First-principles data

V2OF4 (C2/c); r2SCAN+U; formation energy relative to the convex hull 68 meV per atom; calculated density 3.93 g/cm^3
GdOBr (P4/nmm); r2SCAN+rVV10; formation energy relative to the convex hull 0.0 meV per atom; E_coh per atom 6.09 eV/atom; calculated density 6.89 g/cm^3
Rb2NpF8 (I4/mmm); r2SCAN+U; formation energy relative to the convex hull 0.0 meV per atom; calculated density 3.85 g/cm^3
SrPd(IO3)4 (P1); DFT (r2SCAN); formation energy relative to the convex hull 0.0 meV per atom; E_coh per atom 3.22 eV/atom; calculated density 5.10 g/cm^3; spin-orbit-corrected formation energy per atom -0.709 eV/atom
C14H9O10S2Yb (P-1); r2SCAN+rVV10; formation energy relative to the convex hull 189 meV per atom; E_coh per atom 5.32 eV/atom; calculated density 2.54 g/cm^3; spin-orbit-corrected formation energy per atom -0.714 eV/atom
LaCoAsO6 (C2); r2SCAN+U; formation energy relative to the convex hull 93 meV per atom; calculated density 5.65 g/cm^3
Hg2WO4 (C2/c); r2SCAN+rVV10; formation energy relative to the convex hull 0.0 meV per atom; E_coh per atom 4.55 eV/atom; calculated density 9.67 g/cm^3; spin-orbit-corrected formation energy per atom -1.502 eV/atom [experimental value: Hg2WO4 (phase not stated): formation enthalpy = -958 kJ/mol (298 K)]
GdAgW2O8 (C2/m); DFT (r2SCAN); formation energy relative to the convex hull 0.0 meV per atom; E_coh per atom 6.25 eV/atom; calculated density 8.12 g/cm^3; spin-orbit-corrected formation energy per atom -2.439 eV/atom